{"formula": "FeBaAsF", "sg": "No. 129", "xc": "DFT (r2SCAN)", "basal-plane hole effective mass [m₀]": 0.74}